Calculated properties

* monoclinic NaLiBa2Cl6 (No. 14): r2SCAN+rVV10 shifted to the HSE06 gap E_onset (direct absorption, α = 1/μm) 7.13 eV, calculated E_onset − E_g 0.08 eV, E_onset (direct absorption, α = 10/μm) 7.35 eV, absorption coefficient at 589 nm from direct transitions 0.00 per μm, photovoltaic efficiency limit of a 0.5 μm film from direct optical transitions 0.0 %
* scheelite CaWO4 (001)/cubic Si (100): r2SCAN+rVV10 work of separation (WoS) 0.995 J/m², shortest nearest-neighbour distance across the interface 1.77 Å, interface dipole Δ -1.64 eV
* Ca4GeSb (P4/mmm): DFT (r2SCAN) imaginary part of the interband dielectric function at 0.5 eV 0.29, imaginary part of the interband dielectric function at 0.75 eV 0.03, imaginary part of the interband dielectric function at 1 eV 0.09, imaginary part of the interband dielectric function at 1.25 eV 1.2, imaginary part of the interband dielectric function at 1.5 eV 3.2, imaginary part of the interband dielectric function at 2 eV 3.7
* cubic VRuAs (No. 216), p-type transport: r2SCAN + SOC (remark: The undoped crystal's own electrons and holes change the coefficient by 10 μV/K or more up to 10¹⁹ per cm³ at 600 K and up to 10²⁰ at 900 K, and the second set's often at heavier doping and lower temperature too. Those values, of which some even have their sign reversed, hang on the gap, and on giving electrons and holes the same relaxation time. r2SCAN usually makes a gap too narrow. HSE06 gives these bands a gap of 1.08 eV) peak relaxation-time-normalized power factor at room temperature 28 ×10¹⁰ W/(m K² s), peak relaxation-time-normalized power factor at 600 K 77 ×10¹⁰ W/(m K² s), peak relaxation-time-normalized power factor at 900 K 120 ×10¹⁰ W/(m K² s)